[r²SCAN] CdAl4As4Se (space group R3m, no. 160), at 600 K: median phonon MFP for thermal transport = 34 nm, median phonon group velocity (heat-carrying modes) = 2.4 km s⁻¹, τ_median of heat-conducting phonons = 15 ps
[r2SCAN+U] MnTiTeO6 (space group P-31c, no. 163), at 300 K: median phonon MFP for thermal transport = 23 nm, median phonon group velocity (heat-carrying modes) = 3.2 km s⁻¹, τ_median of heat-conducting phonons = 7.5 ps
[r²SCAN] CaPdVO5 (space group P-1), at 600 K: median phonon MFP for thermal transport = 3.6 nm, median phonon group velocity (heat-carrying modes) = 2.9 km s⁻¹, τ_median of heat-conducting phonons = 1.3 ps
[r²SCAN] wurtz-kesterite Li2ZnGeSe4, at 300 K: median phonon MFP for thermal transport = 90 nm, median phonon group velocity (heat-carrying modes) = 1.9 km s⁻¹, τ_median of heat-conducting phonons = 43 ps